Calculated properties

| compound | symmetry | case | method | result | lab value |
|---|---|---|---|---|---|
| triclinic MgMnO12V5 | P1, no. 1 | - | DFT-HSE06 | magnitude of the largest Mn magnetic moment within atomic spheres 4.13 μB; magnitude of the largest V magnetic moment within atomic spheres 1.44 μB | - |
| triclinic LiO3V | P-1, no. 2 | - | DFT-r2SCAN | crystal density 2.89 g/cm^3; formation energy ΔEcp relative to the most competing phases -8 meV/atom; atomisation energy per atom 5.49 eV/atom | LiO3V (monoclinic, C2/c): density 3.0005 g/cm³ |
| orthorhombic S2Sc2Te | Immm, no. 71 | ε_biax = +3% in the (100) plane | DFT-r2SCAN | lowest q = 0 optical phonon frequency ν_opt (minus sign if imaginary) 55.05 1/cm; average ε∞ 8.496; n∞ (orientational average) 2.915 | - |
| monoclinic C3Ge3Nb2Zr4 | C2/c, no. 15 | - | DFT-r2SCAN | occupation n_4p per Ge atom 2.8; normalized first moment of the occupied Ge 4p projected density of states about EF -3.12 eV; occupation n_2p per C atom 3.2; normalized first moment of the occupied C 2p projected density of states about EF -3.88 eV | - |